crystal & space group & functional & result \\
\hline
In2Se3 & Cm, no. 8 & r²SCAN+rVV10 & cell volume V 260.0 Å³; number of formula units Z 2; volume per atom 26.00 Å³ \\
GaY3N4 & R-3m, no. 166 & vdW-DF-cx & volume of the conventional unit cell (hexagonal axes, Z = 3) 318.6 Å³ \\
TaZrSi2 & P4/mmm, no. 123 & DFT (PBE) & unit-cell volume (Z = 1) 72.79 Å³; volume per atom 18.20 Å³ \\
NbS2 & R-3m & rVV10 & cell volume (hexagonal axes) 183.7 Å³; number of formula units Z 3 \\
GaCsS2-mC16 & C2/c, no. 15 & DFT (PBEsol) & conventional cell volume 483.7 Å³; number of formula units Z 4 \\
RuCaO3 & P63/mmc, no. 194 & DFT (PBEsol) & unit-cell volume 351.8 Å³; number of formula units Z 6; volume per atom 11.73 Å³ \\
AlPt2Mg & P4/mmm, no. 123 & DFT (PBEsol) & conventional cell volume 58.62 Å³; number of atoms in the cell 4 \\
YSiGeNbO8 & I-4m2, no. 119 & r2SCAN meta-GGA & volume of the conventional unit cell (24 atoms) 275.2 Å³ \\
VInO4-V & - & r2SCAN meta-GGA & unit cell volume 132.3 Å³; number of atoms in the cell 12; volume per atom 11.03 Å³ \\
Ir7Hf4Si6 & Im-3m, no. 229 & r2SCAN meta-GGA & volume of the unit cell 518.2 Å³; number of formula units Z 2 \\
K2CoAs2 & Cmcm & DFT (PBE) & volume of the conventional unit cell 548.4 Å³; number of atoms in the cell 20; volume per atom 27.42 Å³ \\
ordered Hf0.5Zr2.5N4 & R-3m, no. 166 & PET-OMat-S (machine-learned potential) & conventional cell volume (hexagonal axes, 42 atoms) 573.1 Å³ \\
BeCaGe & P-6m2, no. 187 & r2SCAN meta-GGA & volume of the conventional unit cell (3 atoms) 58.44 Å³; volume per atom 19.48 Å³ \\
PbRuBa2S6 & P4/mmm, no. 123 & r2SCAN meta-GGA & unit cell volume 252.6 Å³; number of atoms in the cell 10 \\
ε-SnCu3 & Pmmn, no. 59 & MACE-MPA-0 (machine-learned potential) & unit cell volume (8 atoms) 115.4 Å³; volume per atom 14.43 Å³ \\
AgPdP & F-43m & HSE12s & unit-cell volume 200.5 Å³; number of atoms in the cell 12 \\
L12 PtFe3 & - & r²SCAN+rVV10 & unit cell volume 51.96 Å³; number of atoms in the cell 4 \\
PtNiLa3KTe3 & P-3m1, no. 164 & r²SCAN+rVV10 & unit cell volume (18 atoms) 555.8 Å³ \\
Cd3ZnSr2Ge2Si2 & C2, no. 5 & SOGGA & unit cell volume (20 atoms) 428.5 Å³ \\
Tl2K3RbI6 & C2, no. 5 & PET-MAD-S 1.6 (machine-learned potential) & unit-cell volume 1086 Å³; number of atoms in the cell 24 \\
Zr3GeO8 & I-42m, no. 121 & DFT (PBEsol) & unit-cell volume 259.6 Å³; number of formula units Z 2 \\
Ru2SrGeAs & I4mm, no. 107 & r²SCAN+SOC & volume of the unit cell (10 atoms) 192.2 Å³ \\
Ga3B2As4Sb & Imm2, no. 44 & r2SCAN meta-GGA & conventional cell volume (20 atoms) 397.2 Å³; volume per atom 19.86 Å³ \\
Cs2Ag2SeTe & P4mm & DFT-LDA & unit cell volume 178.5 Å³; number of atoms in the cell 6 \\